formula; space group; theory; unit cell volume (32 atoms) [Å³]; volume per atom [Å³]
In8N7Sb; Cm; SevenNet-l3i5 (machine-learned potential); 578.0; 18.06